formula & space group & case & method & remark & result \\
\hline
Mg1 Ni3 O4 & Pm-3n & - & DFT (PBEsol) & - & density of states within about 0.4 eV of the Fermi level 0.312 states/eV per atom \\
Cu3 O16 P4 Pb3 & C2/c & - & DFT (r2SCAN) & - & bulk modulus 69 GPa \\
Ga2 Si1 Te5 & Cc & - & r²SCAN+rVV10 & - & formation energy -0.26 eV per atom \\
Al5 Cu1 Y1 & P4/mmm & - & MACE-MPA-0 (machine-learned potential) & - & bulk modulus 80 GPa \\
HfZr2Ag & P4/mmm & - & hybrid DFT (HSE06) & doubtful: it includes the strain energy of another functional's geometry & formation energy -0.06 eV per atom \\
Tl3SbS4 & P-1 & - & r²SCAN+SOC & - & undoped carriers of each sign (900 K) 1.4e+16 per cm³ \\
hexagonal-diamond Ge & P6_3/mmc & -1% strain applied along the [1-100] axis & GFN1-xTB (tight binding) & - & energy relative to the unstrained cell 0.691 meV/atom; uniaxial stress, positive in tension -0.932 GPa \\
Ca2 Ga1 Ge1 N1 & P2_1/m & hole carriers & r²SCAN+SOC & The undoped crystal's own electrons and holes change the coefficient by 10 μV/K or more up to 10¹⁹ per cm³ at 300 K, up to 10¹⁹ at 600 K and up to 10²⁰ at 900 K, and the second set's often at heavier doping and lower temperature too. Those values hang on the gap, and on giving electrons and holes the same relaxation time. r2SCAN usually makes a gap too narrow. HSE06 gives these bands a gap of 0.42 eV & Seebeck coefficient at 900 K (doping 1e+18 per cm³) 90 μV/K; Seebeck coefficient at 900 K (doping 1e+19 per cm³) 100 μV/K; Seebeck coefficient at 900 K (doping 1e+20 per cm³) 141 μV/K \\
film of CdBr2(0001) [P6_3mc] [4H polytype] on YSF(0001) [P6_3/mmc] & - & - & r²SCAN+rVV10 with HSE06 band edges & - & valence offset (film less substrate) -1.28 eV; conduction offset (film less substrate) -0.928 eV \\
Ga2Ge2SeS & R3m & - & an independent-particle absorption spectrum (r²SCAN+D4, shifted to HSE06's gap) & - & computed height of the onset of absorption above the band gap 0.27 eV; birefringence at 589 nm 0.016; refractive index at 589 nm 3.23 \\
Cs2BaCu2Cl6 & C2/m & - & r²SCAN+SOC & - & valence spin splitting 0.00 meV; valence spin splitting coefficient α 0.00 eV Å; conduction spin splitting 0.00 meV; conduction spin splitting coefficient α 0.00 eV Å \\
Ba2 Cu1 F6 & Cmce & - & DFT (r2SCAN) & - & mean phonon frequency (Ba) 102 cm-1; mean phonon frequency (Cu) 220 cm-1; mean phonon frequency (F) 245 cm-1 \\
Ag2 Mg1 Zn9 & R-3m & - & DFT (r2SCAN) & - & resistivity times mean free path along worst axis 24.6 ×10⁻¹⁶ Ω m² \\
(100)-oriented Ge4 La2 Pd3 Ru1 surface & P-4m2 & outermost layer LaRuPdGe2, subsurface LaPd2Ge2 & DFT (r2SCAN) & - & work function 3.94 eV \\
O4 Si1 Zr1 & I4_1/amd & fluorine-nitrogen pair (F(O)–N(O)) & PBE0 & the host may rearrange around F_O–N_O(-2) & transition level above valence band (0/-2) 6.21 eV \\
Ca1 Cu1 Sc1 Se2 Te1 & Cmcm & - & DFT (r2SCAN) & - & energy above hull 61 meV/atom; cohesive energy 4.37 eV/atom; density 5.04 g/cm³; formation energy with spin-orbit coupling -1.482 eV/atom \\